Simulation summary

- GaRh2LaGe [I4mm]: DFT-r2SCAN phonon-induced electrical resistivity parallel to the basal plane at room temperature 43.56 micro-ohm cm, phonon-limited resistivity along the c axis at room temperature 14.34 micro-ohm cm, electron-phonon coupling parameter 0.476, mean free path of electrons at room temperature 6.885 nm
- V3WZr2 [R-3m]: DFT-r2SCAN (remark: doubtful) phonon-induced electrical resistivity parallel to the basal plane at room temperature 95.47 micro-ohm cm, phonon-limited resistivity along the c axis at room temperature 80.79 micro-ohm cm, electron-phonon coupling parameter 0.960, mean free path of electrons at room temperature 1.151 nm